DFT results

When Sn6Cu8Li15 (space group R-3m) is calculated with r²SCAN, the unit cell volume (hexagonal axes) is 1307 Å³ and the number of formula units Z is 3.
When wurtzite BiIn is calculated with r²SCAN, the unit cell volume is 154.4 Å³ and the number of atoms in the cell is 4.
We ran PBE on rutile VO2 (space group P42/mnm) and found that its conventional cell volume (Z = 2) is 59.85 Å³.
We ran r²SCAN on WCa3O6 (space group Ia-3) and found that its unit-cell volume (80 atoms) is 1095 Å³.
When Cu3VS2Te2 (space group Cmm2) is calculated with r²SCAN, the volume of the conventional unit cell (16 atoms) is 359.4 Å³.
When TeSe11 (space group C2) is calculated with PET-OMAD-S+D3(BJ) (machine-learned potential) (remark: doubtful: it relaxed to a cell whose proportions differ from the given one's by over 8%), the unit-cell volume (24 atoms) is 551.5 Å³ and the volume per atom is 22.98 Å³.
We ran HSE06 on InCu4Mn (space group F-43m) and found that its unit cell volume (Z = 4) is 346.1 Å³.
When Ge7C (space group P-43m) is calculated with GFN1-xTB (tight binding), the conventional cell volume is 170.1 Å³, the number of formula units Z is 1 and the volume per atom is 21.26 Å³.
When PbGe3 (space group I-42d) is calculated with r²SCAN, the cell volume V is 431.0 Å³, the number of atoms in the cell is 16 and the volume per atom is 26.93 Å³.
When Pb3NiHo5 (space group P63/mcm) is calculated with r²SCAN, the unit cell volume is 473.0 Å³ and the number of atoms in the cell is 18.
When Ge3Ga2Se3Te3 (space group R3m) is calculated with r2SCAN+rVV10, the volume of the unit cell (hexagonal axes, Z = 3) is 820.4 Å³.
We ran PBE on Lu2BiO4Cl (space group Cmcm) and found that its unit cell volume (Z = 4) is 512.6 Å³.
When ZrTi2Se6 (space group C2/m) is calculated with rev-vdW-DF2, the unit cell volume is 425.6 Å³, the number of atoms in the cell is 18 and the volume per atom is 23.64 Å³.
When ErS (space group P63/mmc) is calculated with PBE, the volume of the conventional unit cell is 89.29 Å³ and the number of atoms in the cell is 4.
We ran r²SCAN on rock-salt YAs and found that its cell volume V is 197.7 Å³ and its number of formula units Z is 4.
We ran r²SCAN on In3Au2Sb (space group I-42d) and found that its volume of the conventional unit cell is 608.9 Å³ and its number of formula units Z is 4.
We ran MACE-MPA-0 (machine-learned potential) on Cu2Au8Mn (space group C2/m) and found that its unit cell volume is 370.9 Å³, its number of atoms in the cell is 22 and its volume per atom is 16.86 Å³.
When NbZr2HfN4 (space group I-4m2) is calculated with r²SCAN, the volume of the conventional unit cell (16 atoms) is 185.6 Å³.
When AuSrSb (space group P63/mmc) is calculated with r2SCAN+rVV10, the volume of the conventional unit cell (6 atoms) is 166.0 Å³.
When In5NAs2Sb2 (space group R3m) is calculated with PBEsol, the cell volume V (hexagonal axes, Z = 3) is 836.9 Å³ and the volume per atom is 27.90 Å³.
We ran r²SCAN on Ru2NbTaLi2Si2 (space group P-4m2) and found that its unit cell volume (8 atoms) is 108.6 Å³ and its volume per atom is 13.58 Å³.
We ran HSEsol on Zn5Te4S (space group Imm2) and found that its conventional cell volume (20 atoms) is 521.4 Å³ and its volume per atom is 26.07 Å³.
We ran PET-OMat-S (machine-learned potential) on CO2 (space group P6222) and found that its conventional cell volume (9 atoms) is 74.48 Å³.
When GaPd2SrP (space group I4mm) is calculated with HSE06, the volume of the unit cell (10 atoms) is 189.2 Å³.
We ran r2SCAN+rVV10 on AgTlSeCl6 (space group P312) and found that its cell volume (Z = 1) is 258.5 Å³ and its volume per atom is 28.72 Å³.
When Zn14Ni2Si17P31 (space group P2) is calculated with r2SCANh, the unit cell volume is 1199 Å³ and the number of formula units Z is 1.
When GaFeCu2S4 (space group I-42m) is calculated with r²SCAN, the unit cell volume (16 atoms) is 294.6 Å³.
We ran LDA on W2HfN3 (space group P21/m) and found that its cell volume V (Z = 2) is 122.9 Å³.
When Al2CdSe4 (space group I-42m) is calculated with rMS-RPBEl, the cell volume is 376.6 Å³ and the number of atoms in the cell is 14.
We ran r2SCANh on layered LiMoO2 (space group R-3m) and found that its unit cell volume (hexagonal axes, Z = 3) is 105.6 Å³.
We ran GAM on WMoPbK2O8 (space group R3m) and found that its cell volume (hexagonal axes, Z = 3) is 692.4 Å³ and its volume per atom is 17.75 Å³.
When Ge is calculated with PET-MAD-S 1.6 (machine-learned potential), the conventional cell volume (8 atoms) is 184.1 Å³.